Simulation summary

Crystal  Symmetry  Case  Functional  Remark  Result
BaSi2-type barium digermanide (BaGe2)  -  -  r²SCAN  -  entropy of lattice vibrations at 50 K 24.3 J/(mol K); entropy of lattice vibrations at 100 K 57.9 J/(mol K); entropy of lattice vibrations at 200 K 102.6 J/(mol K); entropy of lattice vibrations at 298 K 130.8 J/(mol K); entropy of lattice vibrations at 600 K 182.1 J/(mol K); entropy of lattice vibrations at 1000 K 220.2 J/(mol K)
CoPtNi3  R3m  (11-20) surface, 5.1 Å film  PBEsol+DMFT  -  γ 142.80 mJ/(mol K²)
V₂CSn MAX phase  -  -  PBEsol+DMFT  -  γ 8.440 mJ/(mol K²)
strontium nickel phosphide SrNi₂P₂  I4/mmm  (100) facet, slab thickness = 7.8 Å  PBEsol+DMFT  -  γ 8.535 mJ/(mol K²)
TiTa₆Nb intermetallic  Amm2  -  r²SCAN  -  distance to the convex hull 38 meV/atom; cohesive energy per atom 7.33 eV atom⁻¹; density of states at the Fermi level 1.39 per eV per atom; bare Sommerfeld coefficient 26.16 mJ/(mol K²); ρ 14.19 g/cm3; spin-orbit-corrected formation energy per atom 0.026 eV atom⁻¹
V₁₁Ga intermetallic  Immm  -  r²SCAN  -  distance to the convex hull 13 meV/atom; cohesive energy per atom 4.60 eV atom⁻¹; density of states at the Fermi level 1.19 per eV per atom; bare Sommerfeld coefficient 33.6 mJ/(mol K²); ρ 6.42 g/cm3
tantalum vanadium silicide Ta₂V₃Si  P6₃/mmc  -  r2SCAN, harmonic  -  high-to-low edge ratio of the lowest-lying vibrational band gap at the r2SCAN level (1 if no gap opens) 1.1; r2SCAN zero-point vibrational energy 38.7 meV/atom; lattice vibrational entropy (r2SCAN, T = 298 K) 172.8 J/(mol K)
PtCu₃Zn₄ intermetallic  Pmma  -  r²SCAN  -  distance to the convex hull 21 meV/atom; cohesive energy per atom 3.14 eV atom⁻¹; density of states at the Fermi level 0.28 per eV per atom; bare Sommerfeld coefficient 5.28 mJ/(mol K²); ρ 10.35 g/cm3; spin-orbit-corrected formation energy per atom -0.229 eV atom⁻¹
nickel lead silicide Ni₅PbSi  P4/mmm  -  PBEsol+DMFT  -  γ 4.578 mJ/(mol K²)
Au₈ZnIn₂ intermetallic  Immm  -  r²SCAN  -  distance to the convex hull 16 meV/atom; cohesive energy per atom 3.20 eV atom⁻¹; density of states at the Fermi level 0.28 per eV per atom; bare Sommerfeld coefficient 7.4 mJ/(mol K²); ρ 15.01 g/cm3; spin-orbit-corrected formation energy per atom -0.143 eV atom⁻¹
Sc2HfAl9  P4/mmm  -  r²SCAN  -  distance to the convex hull 4 meV/atom; cohesive energy per atom 4.36 eV atom⁻¹; density of states at the Fermi level 0.30 per eV per atom; bare Sommerfeld coefficient 8.5 mJ/(mol K²); ρ 4.18 g/cm3; spin-orbit-corrected formation energy per atom -0.462 eV atom⁻¹
chromium iron boride CrFeB₃  Cmcm  -  r²SCAN  -  distance to the convex hull 9 meV/atom; cohesive energy per atom 5.65 eV atom⁻¹; density of states at the Fermi level 0.30 per eV per atom; bare Sommerfeld coefficient 3.50 mJ/(mol K²); ρ 5.94 g/cm3
LiCrW2O8  C2/c  -  r2SCAN+U  -  constant-volume heat capacity at 50 K 24 J/(mol K); constant-volume heat capacity at 100 K 76 J/(mol K); constant-volume heat capacity at 200 K 164 J/(mol K); constant-volume heat capacity at 298 K 215 J/(mol K); constant-volume heat capacity at 600 K 271 J/(mol K); constant-volume heat capacity at 1000 K 288 J/(mol K)
CmRhIr  Imma  -  r²SCAN  -  distance to the convex hull 0.0 meV/atom; cohesive energy per atom 6.19 eV atom⁻¹; density of states at the Fermi level 0.49 per eV per atom; bare Sommerfeld coefficient 1.38 ×10⁻⁴ k_B/K per atom; ρ 16.62 g/cm3; total moment μ_tot 6.97 μB per formula unit
dititanium nitride (Ti₂N)  P3̄m1  +3.6% shear, axes [112̄0] and [11̄00]  PBEsol+DMFT  -  γ 10.509 mJ/(mol K²)
Ni₃Zn₂Al₈ intermetallic  Cmmm  -  r²SCAN  -  distance to the convex hull 60 meV/atom; cohesive energy per atom 3.83 eV atom⁻¹; density of states at the Fermi level 0.29 per eV per atom; bare Sommerfeld coefficient 9.0 mJ/(mol K²); ρ 4.49 g/cm3
Mg3ZnO4  Cm  -  a learned potential, harmonic, at constant volume, on a structure that the potential relaxed and DFT didn't  -  MLIP harmonic C_V(298 K) 145.6 J/(mol K)
barium silver gold sulfide BaAgAuS₂  Cmme  -  r²SCAN  -  entropy of lattice vibrations at 50 K 48.5 J/(mol K); entropy of lattice vibrations at 100 K 104.5 J/(mol K); entropy of lattice vibrations at 200 K 177.5 J/(mol K); entropy of lattice vibrations at 298 K 224.0 J/(mol K); entropy of lattice vibrations at 600 K 309.0 J/(mol K); entropy of lattice vibrations at 1000 K 372.5 J/(mol K)
TiFeNiIr  Pmmm  -  r²SCAN  -  distance to the convex hull 55 meV/atom; cohesive energy per atom 5.77 eV atom⁻¹; density of states at the Fermi level 0.54 per eV per atom; bare Sommerfeld coefficient 5.12 mJ/(mol K²); ρ 11.38 g/cm3; spin-orbit-corrected formation energy per atom -0.484 eV atom⁻¹
Mg4CuAg3  P4/mmm  -  r²SCAN  -  distance to the convex hull 18 meV/atom; cohesive energy per atom 2.59 eV atom⁻¹; density of states at the Fermi level 0.30 per eV per atom; bare Sommerfeld coefficient 5.68 mJ/(mol K²); ρ 5.80 g/cm3
cobalt gallium germanide Co₄Ga₃Ge  R3̄m  -  PBEsol+DMFT  -  γ 46.344 mJ/(mol K²)
zirconium rhenium nitride Zr₄Re₂N  Fd3̄m  -  r²SCAN  -  distance to the convex hull 68 meV/atom; cohesive energy per atom 6.82 eV atom⁻¹; density of states at the Fermi level 0.62 per eV per atom; bare Sommerfeld coefficient 10.22 mJ/(mol K²); ρ 10.42 g/cm3; spin-orbit-corrected formation energy per atom -0.719 eV atom⁻¹
cesium copper chloride CsCu₄Cl₇  Pmn2₁  -  r2SCAN+U+rVV10  -  distance to the convex hull 15 meV/atom; density of states at the Fermi level 0.14 per eV per atom; bare Sommerfeld coefficient 4.0 mJ/(mol K²); ρ 3.71 g/cm3
NiAu₈In₅ intermetallic  Amm2  -  PBEsol+DMFT  -  γ 13.65 mJ/(mol K²)
amorphous Mn₀.₅₆Co₀.₃₁Hf₀.₁₃ alloy  -  -  r²SCAN  a learned potential made the glass; some cells are partly ordered  vibrational entropy at 300 K 3.99 k_B per atom; zero-point vibrational energy 32.0 meV/atom
Rh₂Sn₃Pb intermetallic  Fmm2  -  PBEsol+DMFT  -  γ 6.498 mJ/(mol K²)
Ni₃Au₂Ga₂ intermetallic  C2/m  using the Pd₃Au₂Ga₂ cell parameters  PBEsol+DMFT  -  γ 13.783 mJ/(mol K²)
Tl2CuCrSe4  C2/c  -  r2SCAN+rVV10  -  distance to the convex hull 96 meV/atom; cohesive energy per atom 3.34 eV atom⁻¹; density of states at the Fermi level 0.27 per eV per atom; bare Sommerfeld coefficient 5.12 mJ/(mol K²); ρ 6.82 g/cm3; spin-orbit-corrected formation energy per atom -0.383 eV atom⁻¹
GeNb3Te6  Pnma  -  r2SCAN+rVV10  -  distance to the convex hull 0.0 meV/atom; cohesive energy per atom 4.49 eV atom⁻¹; density of states at the Fermi level 0.32 per eV per atom; bare Sommerfeld coefficient 7.6 mJ/(mol K²); ρ 6.96 g/cm3; spin-orbit-corrected formation energy per atom -0.544 eV atom⁻¹
Ge₃Si  P4̄m2  -  r²SCAN  -  V(300 K) 22.19 Å3/atom; density at 300 K 4.60 g/cm3; bulk modulus K_0 in the static approximation 78 GPa; volumetric elastic modulus at 0 K 77 GPa; volumetric elastic modulus at 300 K 76 GPa; heat capacity at constant pressure (T = 300 K) 89.2 J/(mol K)
Y₂RuIrZn intermetallic  Imm2  -  r²SCAN  -  distance to the convex hull 4 meV/atom; cohesive energy per atom 5.23 eV atom⁻¹; density of states at the Fermi level 0.59 per eV per atom; bare Sommerfeld coefficient 6.95 mJ/(mol K²); ρ 8.95 g/cm3; spin-orbit-corrected formation energy per atom -0.600 eV atom⁻¹
manganese(III) oxyhydroxide (MnO(OH))  Pnma  -  r2SCAN+U  -  entropy of lattice vibrations at 50 K 2.0 J/(mol K); entropy of lattice vibrations at 100 K 9.6 J/(mol K); entropy of lattice vibrations at 200 K 31.2 J/(mol K); entropy of lattice vibrations at 298 K 52.0 J/(mol K); entropy of lattice vibrations at 600 K 101.2 J/(mol K); entropy of lattice vibrations at 1000 K 144.4 J/(mol K)